compound  symmetry  theory  result
CsInSnBr6  P312  r²SCAN+rVV10  cesium electric field gradient (V$_{zz}$) -3.84 ×10²¹ V/m²; Cs-site field-gradient asymmetry parameter 0.00; magnitude of e²qQ/h at the Cs site 0.318 MHz; Cs NQR frequency ν$_{NQR}$ (highest line) 0.068 MHz; indium electric field gradient (V$_{zz}$) -0.61 ×10²¹ V/m²; In-site field-gradient asymmetry parameter 0.00
orthorhombic PtNiYLa  Amm2  r2SCAN  Ni–Pt nearest-neighbor distance 2.78 Å; Y–Pt nearest-neighbor distance 2.96 Å; La–Ni nearest-neighbor distance 2.97 Å